Simulation summary

- CeMnGe (P4/nmm): r2SCAN K0 63 GPa
- BaLaAgSe3 (Pnma): r2SCAN+rVV10 energy above the ground-state hull 26 meV atom⁻¹, E_coh 4.79 eV per atom, density ρ 6.19 g/cm3
- Tl4SI2(011) slab (Pbam): r2SCAN+rVV10 surface energy γ 0.24 J/m²
- Sc2TaRh9 (P4/mmm): r2SCAN reflectivity at 450 nm 52 %, reflectivity at 550 nm 59 %, reflectivity at 633 nm 67 %, reflectivity at 650 nm 69 %
- La2Ni2In (Pbam), dilute Mn solute: r2SCAN (remark: it replaces In; with a chemical potential of -1.18 eV for the replaced atom) solution enthalpy referenced to the pure solute element 0.27 eV
- H5NBr2 (Imm2): HSE06+D3 lowest ω_opt(Γ) (< 0 if imaginary) 61.13 1/cm
- CaRu2Ga2B (P4/mmm): r2SCAN cell volume per atom 15.9 A^3/atom
- Hf2Au3Cu, slab cut parallel to the (110) plane, film thickness ~7 Å: WC D(E) averaged from about 0.2 eV below to about 0.2 eV above EF 0.527 states/eV per atom
- MgInCrO4 (P4122): r2SCAN+U effective mass of electrons 0.41 m₀
- Co2N (Pnnm), no spin: r2SCAN density ρ 8.21 g/cm3, E_coh 4.54 eV per atom, density of states at the Fermi level 0.833 per eV per atom [experiment: Co2N (Pnnm): density 7.66 g/cm³ (X-ray density)]
- cubic TiH2: r2SCAN Fermi-level DOS projected onto Ti 3d orbitals (per eV per Ti atom) 1.47, Fermi-level DOS projected onto H 1s orbitals (per eV per H atom) 0.001
- BiIn2SbTe4 (P2/m), calculated at 300 K: r2SCAN+rVV10 lattice thermal conductivity κL 1.4 W/(m K), isotopically pure lattice thermal conductivity 1.4 W/(m K), κL at 100 nm grain size 1.2 W/(m K), lattice thermal diffusivity (D_lat) 1.1 mm²/s, isochoric heat capacity per unit volume 1.28 MJ/(m³ K), heat-capacity-weighted mean anharmonic linewidth relative to frequency (%) 3.7
- Au2ZnAl (Cm): r2SCAN maximum ρλ over the transport axes 19.2 ×10⁻¹⁶ Ω m²
- BaMgAu4Zn2 (R-3m): r2SCAN absorption cross section per unit volume of a small sphere in water from 400 to 700 nm 17 μm²/μm³, absorption cross section per unit volume of a small sphere in water from 700 to 1350 nm 2.8 μm²/μm³
- Li2TaNbRu2Si2 (P-4m2): HSE06 calculated band gap 0.89 eV
- hexagonal GeSb4Te7, under uniaxial strain of +1.6% in the [1-100] direction: r2SCAN+rVV10 mean ε_trans -0.511 %
- CoSbTe (Pmn21): r2SCAN superconducting transition temperature for μ* = 0.10 0.00 K, superconducting transition temperature for μ* = 0.16 0.00 K
- GdHoAg2O4 (P-3m1): r2SCAN VB1–VB2 splitting in the spin channel of the VBM 0.00 eV
- SiGeO4 (P21), superlattice period 2 + 2: r2SCAN cell volume per atom 14.4 A^3/atom
- Y2Ge2O7 (P-1): HSE06 calculated lowest direct bandgap 5.53 eV, calculated band-gap energy (incl. SOC) 5.40 eV
- Co4GaSe8 (F-43m), (001) surface, 10.0 Å film: PBEsol D(E) averaged from about 0.2 eV below to about 0.2 eV above EF 0.475 states/eV per atom
- Zr2Ni6Zn (C2/m): r2SCAN formation energy per atom -0.40 eV per atom
- SrNi2TeO6 (R3): r2SCAN+U single-crystal elastic constant C11 235 GPa, single-crystal elastic constant C12 119 GPa, single-crystal elastic constant C13 81.8 GPa, single-crystal elastic constant C33 212 GPa, single-crystal elastic constant C44 59.4 GPa, single-crystal elastic constant C14 -0.3 GPa
- LaCo2Cu (Pmmn): r2SCAN net magnetic moment μ 0.00 Bohr magnetons per atom
- Rb3PdH5 (P4/mbm), p-type conduction: r2SCAN+SOC S at carrier concentration 1e+18 cm⁻³ and T = 900 K 660 μV/K, S at carrier concentration 1e+19 cm⁻³ and T = 900 K 462 μV/K, S at carrier concentration 1e+20 cm⁻³ and T = 900 K 268 μV/K, S at carrier concentration 1e+21 cm⁻³ and T = 900 K 101 μV/K
- Tb3ONSe2 (C2/m), vanadium atom occupying a Tb lattice site, lattice site 4i, frac. coords [0.39, 0, 0.06]: r2SCAN with HSE06 band edges (remark: further charges may be stable) zero-phonon line (ZPL) for electron capture at q = +2 1.75 eV, lattice relaxation energy for electron capture by the +2 charge state 0.85 eV, mean phonon energy of the q → q − 1 electron-capture transition with q = +2 70 meV, HR factor S, lower limit (e⁻ capture, charge state +2) 12.2, Eem (radiative e⁻ capture, initial charge +2) 0.90 eV
- TiNbSb (I4/mmm): PET-MAD-S 1.6 (machine-learned potential) lowest ω_opt(Γ) (< 0 if imaginary) 87.76 1/cm
- Ti3Pd3GeSi2 (P-62m): r2SCAN cell volume per atom 15.1 A^3/atom
- MgHg5Se4Te2 (P3m1), +2% (0001) biaxial strain: r2SCAN lowest ω_opt(Γ) (< 0 if imaginary) 15.10 1/cm
- AlBAs2 (R3m), under uniaxial strain of -3% in the [1-100] direction, other dimensions fixed: r2SCAN average nearest-neighbor distance ⟨dNN⟩ 2.160 Å, shortest bond length from As to its first coordination sphere 2.069 Å, longest As–X distance (X = first-shell neighbor) 2.449 Å
- 8H perovskite NaBa4Ru3O12, calculated at 600 K: r2SCAN frequency ω at which the normalized cumulative κL of 100 nm grains reaches 50% 51 1/cm, frequency ω at which the normalized cumulative κL of 100 nm grains reaches 90% 177 1/cm
- KSbSe2 (P-1): PBEsol calculated lowest direct bandgap 1.32 eV